Calculated properties

According to PET-OMat-S+D3(BJ) (machine-learned potential), Ga2In2SSe3 (#6) (ε_biax = -1% in the (001) plane) has a softest optical mode frequency at q = 0 (negative if unstable) of 46.67 cm⁻¹.
At the PET-OMAD-S (machine-learned potential) level, Ca4GeSe5 (#79) shows a softest optical mode frequency at q = 0 (negative if unstable) of 72.72 cm⁻¹, an average κ_L at 300 K of 3.177 W/mK, a κ_L (⊥ c, 300 K) of 3.058 W/mK, a c-axis phonon thermal conductivity κ_ph at T = 300 K of 3.415 W/mK and a mean κ_lat of the monoisotopic crystal at T = 300 K of 3.232 W/mK.
At the HSE06 level, SnSi6C (#156) shows a softest optical mode frequency at q = 0 (negative if unstable) of 48.18 cm⁻¹.
At the r2SCAN level, Ga3Al2N4P (R3m) (+1% biaxial strain in the (10-10) plane, other dimensions held) shows a softest optical mode frequency at q = 0 (negative if unstable) of 73.81 cm⁻¹.
At the PET-OMat-S+D3(BJ) (machine-learned potential) level, Hg3Cd3SeTe5 (#25) shows a softest optical mode frequency at q = 0 (negative if unstable) of 14.55 cm⁻¹, an average κ_L at 300 K of 0.608 W/mK and a mean κ_lat of the monoisotopic crystal at T = 300 K of 0.609 W/mK.
At the PET-OMat-S (machine-learned potential) level, HgLi2Br2I2 (#1) shows a softest optical mode frequency at q = 0 (negative if unstable) of 34.67 cm⁻¹.
At the PET-MAD-S 1.6 (machine-learned potential) level, zirconium dialuminide (#191) (-4.5% strain along the [1-100] axis, no transverse cell relaxation) shows a softest optical mode frequency at q = 0 (negative if unstable) of 135.3 cm⁻¹.
According to r2SCAN, ordered AlP0.5Sb0.5 (#156) (under uniaxial strain of +1.5% in the [11-20] direction) has a softest optical mode frequency at q = 0 (negative if unstable) of 75.56 cm⁻¹, an average κ_L at 300 K of 34.16 W/mK, a κ_L (⊥ c, 300 K) of 39.54 W/mK, a c-axis phonon thermal conductivity κ_ph at T = 300 K of 23.41 W/mK and a mean κ_lat of the monoisotopic crystal at T = 300 K of 34.98 W/mK.
At the LDA level, MgCaSe2 (#166) shows a softest optical mode frequency at q = 0 (negative if unstable) of 121.4 cm⁻¹.
At the PBEsol level, V4SiSnC2 (#187) (in the V4GaSnC2 lattice) shows a softest optical mode frequency at q = 0 (negative if unstable) of 79.67 cm⁻¹.
At the MACE-MPA-0 (machine-learned potential) level, Sn4PbS5 (#166) shows a softest optical mode frequency at q = 0 (negative if unstable) of -34.26 cm⁻¹.
According to PBEsol, CuAu3 (#221) (ε_biax = +1% in the (110) plane) has a softest optical mode frequency at q = 0 (negative if unstable) of 81.47 cm⁻¹.
According to MACE-MPA-0 (machine-learned potential), Zr3LiO6 (#8) has a softest optical mode frequency at q = 0 (negative if unstable) of 77.95 cm⁻¹.
At the MACE-MPA-0 (machine-learned potential) level, SnGe7Si4 (#1) (ε_biax = +1.6% in the (001) plane) shows a softest optical mode frequency at q = 0 (negative if unstable) of 71.82 cm⁻¹.
According to LDA, Al2CuAsS2 (#119) has a softest optical mode frequency at q = 0 (negative if unstable) of 74.54 cm⁻¹.
According to HSE06, Al2RhRu2Ti (#65) has a softest optical mode frequency at q = 0 (negative if unstable) of 143.2 cm⁻¹.